Simulation summary

We ran r2SCAN on a MgN₄Ti₃(100) slab in No. 139 and found that its r2SCAN E_ad(CH₃) is 0.85 eV.